Crystal; Space group; Method; Remark; Result
monoclinic KCdI2Br; P21/m; r2SCAN+rVV10; -; "volume of the unit cell 367.4 Å³; number of atoms in the cell 10"
monoclinic Cd3FeCu2O6; C2/m; DFT-HSE06; doubtful; "volume of the unit cell 282.6 Å³; number of formula units Z 2"
orthorhombic BaPt3GeP; Cmcm; DFT-r2SCAN; -; "volume of the conventional unit cell (Z = 4) 527.8 Å³; volume per atom 21.99 Å³"
monoclinic zinc diphosphide; -; DFT-r2SCAN; -; "volume of the unit cell 470.9 Å³; number of atoms in the cell 24"
Ba2CoF6; I4/mmm; r2SCAN+U; -; unit cell volume (18 atoms) 272.3 Å³
tetragonal TaNbAg2; P4/mmm; PET-OMAD-S (machine-learned potential); -; "volume of the conventional unit cell 67.32 Å³; number of formula units Z 1"
Sr2CoOsO6; P-1; r2SCAN+U; -; "unit cell volume (10 atoms) 123.0 Å³; volume per atom 12.30 Å³"
monoclinic Cs3ThNp2Se6; C2/m; r2SCAN+rVV10; -; "unit cell volume 805.7 Å³; number of formula units Z 2"
V6CoNi; Pm-3; DFT-PBEsol; -; "unit cell volume 97.34 Å³; number of formula units Z 1"
monoclinic Al(OH)2I·2H2O; C2/c; r2SCAN+rVV10; -; "cell volume V 564.5 Å³; number of formula units Z 4"
anti-CdI2-type ditungsten carbide; -; DFT-PBEsol; -; "unit cell volume (Z = 1) 37.00 Å³; volume per atom 12.33 Å³"
orthorhombic Cd2ZnO3; Immm; MACE-MPA-0 (machine-learned potential); -; "volume of the conventional unit cell 149.3 Å³; number of formula units Z 2"
orthorhombic Ba2CoPd4Al4; Cmce; DFT-PBE; -; "cell volume (Z = 4) 893.6 Å³; volume per atom 20.31 Å³"
orthorhombic Hf2ZrCN2; Imm2; PET-OMat-S (machine-learned potential); -; "cell volume V 145.6 Å³; number of atoms in the cell 12"
trigonal BaLaPd2Zn2; P-3m1; DFT-r2SCAN; -; "unit-cell volume 147.7 Å³; number of atoms in the cell 6"
Ni6AlGaSi4; P6/mmm; PET-OMat-S (machine-learned potential); -; "unit cell volume 158.1 Å³; number of formula units Z 1"
GdAu2Pb; Fm-3m; DFT-r2SCAN; -; "unit cell volume (Z = 4) 364.3 Å³; volume per atom 22.77 Å³"
monoclinic MgNa2SnSSe3; Cm; DFT-r2SCAN; -; "volume of the unit cell 460.9 Å³; number of atoms in the cell 16"
SiSe2; Pa-3; r2SCAN+D3(BJ); -; unit-cell volume (Z = 4) 229.4 Å³
HfCr2; Fd-3m; DFT-r2SCAN; -; "cell volume 376.8 Å³; number of formula units Z 8"
hexagonal ZnAg3; P63/mmc; DFT-PBEsol; -; "volume of the conventional unit cell 127.5 Å³; number of formula units Z 2; volume per atom 15.94 Å³"
orthorhombic LuTa4B5; Cmcm; DFT-PBE; -; "unit-cell volume 496.0 Å³; number of formula units Z 4; volume per atom 12.40 Å³"
LaAuSi; P63/mmc; MACE-MPA-0 (machine-learned potential); -; "volume of the unit cell 141.3 Å³; number of formula units Z 2"
tetragonal RbNaO; P4/nmm; DFT-r2SCAN; -; unit cell volume (Z = 2) 106.6 Å³
orthorhombic YMnO3; Pnma; DFT-r2SCAN; -; unit cell volume (Z = 4) 225.6 Å³
malayaite (CaSnSiO5); -; DFT-r2SCAN; -; "unit cell volume 392.0 Å³; number of atoms in the cell 32"
monoclinic La6Al3GaGe2; C2; PET-MAD-S 1.6 (machine-learned potential); -; "cell volume 672.7 Å³; number of formula units Z 2"
monoclinic TaRe2S3Se3; Cm; rev-vdW-DF2; -; "volume of the unit cell (18 atoms) 350.5 Å³; volume per atom 19.47 Å³"
monoclinic SrRhZn3; C2/m; DFT-r2SCAN; -; "cell volume V 410.2 Å³; number of atoms in the cell 20; volume per atom 20.51 Å³"
orthorhombic AgPSe; Pnma; DFT-r2SCAN; -; unit-cell volume (12 atoms) 272.6 Å³
tetragonal MnCo3Al2; P4/mmm; DFT-r2SCAN; -; unit cell volume (6 atoms) 69.00 Å³
rhombohedral Lu2AsTe; R3m; DFT-r2SCAN; -; "conventional cell volume (hexagonal axes) 302.5 Å³; number of formula units Z 3"